Simulation summary

compound  symmetry  system  theory  result
C<sub>9</sub>H<sub>7</sub>As<sub>3</sub>  P-1  -  r2SCAN+D3(BJ)  longest H–neighbour distance in the first coordination sphere 1.089 Å
Pt<sub>2</sub>NiAl  P4/mmm  -  HSE06  lowest q = 0 optical phonon frequency ν<sub>opt</sub> (minus sign if imaginary) 89.78 cm^-1
DyNiBi  F-43m  O on Bi's site, in the growth that favours it most  r2SCAN with HSE06 band edges  formation energy at the VBM for charge state +1 5.00 eV; formation energy at the VBM for charge state 0 4.84 eV; formation energy at the VBM for charge state -1 4.94 eV; formation energy at the VBM for charge state -2 5.29 eV; formation energy at the VBM for charge state -3 5.57 eV
SrRuF6  P-1  -  r²SCAN  elastic stiffness constant C<sub>24</sub> 6.1 GPa; elastic stiffness constant C<sub>25</sub> 5.6 GPa; elastic stiffness constant C<sub>26</sub> 1.4 GPa; elastic stiffness constant C<sub>34</sub> 4.3 GPa; elastic stiffness constant C<sub>35</sub> 4.0 GPa; elastic stiffness constant C<sub>36</sub> 4.3 GPa